Bi2Se3 on WSe2 by r2SCAN+rVV10 (remark: unreliable, as it has next to no gap) → Eb 15.3 meV/Å², separation between the two sheets 3.45 Å
DL-alanine (C3H7NO2) by r²SCAN → r2SCAN-calculated gap in the absence of spin-orbit effects 5.59 eV
RbKLiAlF6 [R-3m] by r²SCAN → average Bader volume of Rb 21.8 Å³, average Bader volume of K 17.9 Å³, average Bader volume of Li 3.1 Å³, average Bader volume of Al 3.0 Å³, average Bader volume of F 13.9 Å³
Cd2P3Cl [#15], at 300 K by r²SCAN → phonon thermal conductivity 1.9 W/m-K, kL (no isotope scattering) 1.9 W/m-K, lattice thermal conductivity at a grain size of 100 nm 1.3 W/m-K, lattice thermal diffusivity αL 1.1 mm²/s, CV/V 1.64 MJ/(m³ K), heat-capacity-weighted relative anharmonic linewidth (% of phonon frequency) 3.1